Formula  Symmetry  Theory  Remark  Result
Ag₇Cu₂  R3̄  EAM (force field)  -  volume of the unit cell (hexagonal axes, Z = 3) 432.2 Å³; volume per atom 16.01 Å³
AlSb  Pa-3  PBEsol  -  volume of the unit cell 425.0 Å³; number of formula units Z 8
V₃SnN  Pm3̄m  LAK  -  volume of the unit cell 66.67 Å³; number of atoms in the cell 5; volume per atom 13.33 Å³
SiGe₄C₃  P4̄3m  PBE  -  volume of the unit cell 116.8 Å³; number of formula units Z 1; volume per atom 14.60 Å³
Sc₂Zn  I4/mmm  PET-OMAD-S (machine-learned potential)  -  volume of the unit cell 120.6 Å³; number of atoms in the cell 6
ZnRh₂SiS₆  Cm  r2SCAN+rVV10  -  volume of the unit cell (Z = 8) 1410 Å³
NbMo11  Immm  PBEsol  -  volume of the unit cell (24 atoms) 372.0 Å³
Ti₂PdGe₂  P4/mbm  PET-OMAD-S (machine-learned potential)  -  volume of the unit cell 153.8 Å³; number of formula units Z 2
ZnIn₄P₄S  R3m  r2SCAN+rVV10  -  volume of the unit cell (hexagonal axes) 732.8 Å³; number of formula units Z 3
BaMnN₂  I4̄2d  r2SCAN  -  volume of the unit cell (16 atoms) 249.6 Å³
CuPd₂O₅  C2/c  r2SCAN  -  volume of the unit cell (32 atoms) 341.8 Å³
CrAsO4  I-4  PBE  -  volume of the unit cell (Z = 2) 210.3 Å³; volume per atom 17.52 Å³
NpAl2  P6/mmm  MACE-MPA-0 (machine-learned potential)  -  volume of the unit cell 55.78 Å³; number of atoms in the cell 3
MnAg₅  Amm2  PBEsol  not the ground state  volume of the unit cell 196.4 Å³; number of atoms in the cell 12; volume per atom 16.36 Å³
CaZn7O12  Im-3  r2SCAN  -  volume of the unit cell (Z = 2) 410.5 Å³
Al₅PBi₂Sb₂  R3m  LDA  -  volume of the unit cell (hexagonal axes, 30 atoms) 824.6 Å³; volume per atom 27.49 Å³
Sc₂CO  I4₁/amd  r2SCAN  -  volume of the unit cell 190.2 Å³; number of atoms in the cell 16
NiAgPb4  P4/mmm  MACE-MPA-0 (machine-learned potential)  -  volume of the unit cell 160.5 Å³; number of formula units Z 1; volume per atom 26.75 Å³
calcium fluoride  P4/mmm  r2SCAN  -  volume of the unit cell 40.74 Å³; number of formula units Z 1
Ba₇ScTa₁₆O₄₈  Cm  B3LYP  -  volume of the unit cell (144 atoms) 2291 Å³; volume per atom 15.91 Å³
Cs2SeSO5  P1  PBEsol  -  volume of the unit cell (Z = 1) 213.7 Å³
Cs₄MnCl₆  P4/mnc  r2SCAN+U+rVV10  -  volume of the unit cell 777.7 Å³; number of formula units Z 2
ScGa₂BN₄  P3m1  r2SCAN  -  volume of the unit cell (8 atoms) 86.61 Å³
Au₂Ge₂S₅  P3̄m1  PET-OMat-S (machine-learned potential)  -  volume of the unit cell 168.0 Å³; number of formula units Z 1; volume per atom 18.66 Å³